Simulation summary

r²SCAN+U predicts that cubic Cs₂AgCeBr₆ in Fm-3m has a volume of 37.7 Å³ per atom.